Computed values

Compound	Space group	Method	Remark	Result
chromium diantimonide (CrSb2)	C2/c, #15	DFT (r2SCAN)	-	C44 38.4 GPa; C55 27.7 GPa; C66 27.0 GPa; C15 1.6 GPa; C25 -5.3 GPa; C35 2.6 GPa
C17H14O3	Cmc21	r²SCAN+rVV10	-	C11 34.4 GPa; C12 6.5 GPa; C13 2.4 GPa; C22 20.6 GPa; C23 11.5 GPa; C33 17.0 GPa
YAu3Si2	C2/m, #12	DFT (r2SCAN)	elastically unstable	C11 146 GPa; C12 52.3 GPa; C13 80.7 GPa; C22 134 GPa; C23 62.4 GPa; C33 117 GPa
BaCuZnP2	C2/m, #12	DFT (r2SCAN)	elastically unstable	C46 -1.6 GPa
NaInSi2O6	C2/c	DFT (r2SCAN)	-	C46 0.6 GPa
Cr4InAlC2	P-6m2, #187	DFT (r2SCAN)	-	C11 245 GPa; C12 76.1 GPa; C13 47.1 GPa; C33 243 GPa; C44 84.7 GPa
Cu5Cr2O10	P-1	r²SCAN+U	-	C24 -10.7 GPa; C25 10.0 GPa; C26 11.4 GPa; C34 -10.1 GPa; C35 28.3 GPa; C36 5.4 GPa
Ca5In2N4	Cmce, #64	DFT (r2SCAN)	-	C11 143 GPa; C12 38.2 GPa; C13 50.8 GPa; C22 132 GPa; C23 32.6 GPa; C33 130 GPa
MgNb2Rh3Bi3	Cc	DFT (r2SCAN)	-	C46 -1.4 GPa
Ni3Zn2Al8	Cmmm, #65	DFT (r2SCAN)	-	C11 210 GPa; C12 78.5 GPa; C13 49.0 GPa; C22 157 GPa; C23 81.0 GPa; C33 212 GPa
K3TaSe4	Pnma, #62	r²SCAN+rVV10	-	C11 37.2 GPa; C12 15.5 GPa; C13 10.2 GPa; C22 26.6 GPa; C23 13.0 GPa; C33 31.8 GPa
Ba2CuMoO6	C2/m	DFT (r2SCAN)	-	C46 -5.1 GPa
Ni9GaSb2	P4/mmm, #123	DFT (r2SCAN)	-	C11 295 GPa; C12 139 GPa; C13 150 GPa; C33 278 GPa; C44 104 GPa; C66 95.6 GPa
Ag2BiInS4	Pmn21	r²SCAN+rVV10	-	C11 107 GPa; C12 47.8 GPa; C13 50.7 GPa; C22 43.7 GPa; C23 23.4 GPa; C33 57.5 GPa
Ti2ZnN	P63/mmc, #194	DFT (r2SCAN)	-	C11 316 GPa; C12 75.9 GPa; C13 81.0 GPa; C33 273 GPa; C44 88.5 GPa
Ag2F3	C2/c, #15	DFT (r2SCAN)	-	C44 11.6 GPa; C55 21.3 GPa; C66 12.1 GPa; C15 16.1 GPa; C25 7.6 GPa; C35 25.7 GPa
CuGe	P63/mmc, #194	DFT (r2SCAN)	-	C11 146 GPa; C12 114 GPa; C13 62.5 GPa; C33 201 GPa; C44 56.4 GPa
Ba5LaTe6	C2/m, #12	r²SCAN+rVV10	-	C46 13.6 GPa
C9H19NO7	P1, #1	r²SCAN+rVV10	-	C45 -0.6 GPa; C46 -2.1 GPa; C56 0.0 GPa
MgCrSF5	P1, #1	r²SCAN+U	-	C11 15.3 GPa; C12 9.8 GPa; C13 16.2 GPa; C22 32.3 GPa; C23 18.3 GPa; C33 31.5 GPa
triclinic K2Mo4O13	-	DFT (r2SCAN)	-	C24 -5.4 GPa; C25 -1.6 GPa; C26 -11.4 GPa; C34 1.6 GPa; C35 -1.7 GPa; C36 -3.1 GPa
Mg3Ir2Al	Fd-3m, #227	DFT (r2SCAN)	-	C11 194 GPa; C12 76.5 GPa; C44 71.2 GPa
Mg9Sn5	R-3, #148	DFT (r2SCAN)	-	C15 -0.2 GPa
Nb2RhS6	C2/m, #12	r²SCAN+rVV10	-	C44 39.4 GPa; C55 17.8 GPa; C66 12.2 GPa; C15 4.0 GPa; C25 4.1 GPa; C35 20.4 GPa
Sc4PtZn2Ga	R-3m, #166	DFT (r2SCAN)	-	C11 179 GPa; C12 63.1 GPa; C13 50.3 GPa; C33 198 GPa; C44 46.7 GPa; C14 -21.8 GPa
Hf2AuC	Cmcm	DFT (r2SCAN)	-	C44 90.0 GPa; C55 95.3 GPa; C66 15.2 GPa
BaSr2Pt	Cc, #9	DFT (r2SCAN)	-	C46 -3.0 GPa
Ca2ZnZrS5	Cmc21, #36	DFT (r2SCAN)	-	C44 23.2 GPa; C55 31.7 GPa; C66 32.3 GPa
Mg2Ru7O18	P-1, #2	DFT (r2SCAN)	-	C24 -28.1 GPa; C25 10.4 GPa; C26 -34.4 GPa; C34 -6.7 GPa; C35 -7.6 GPa; C36 4.9 GPa
BaMnAl4	Pmma, #51	DFT (r2SCAN)	-	C44 30.0 GPa; C55 31.8 GPa; C66 57.8 GPa
TaSeO5	P1, #1	DFT (r2SCAN)	-	C24 -20.1 GPa; C25 -7.2 GPa; C26 17.7 GPa; C34 25.6 GPa; C35 10.5 GPa; C36 4.6 GPa
C10H16N2O8	P-1, #2	r²SCAN+rVV10	-	C45 -0.6 GPa; C46 0.5 GPa; C56 0.7 GPa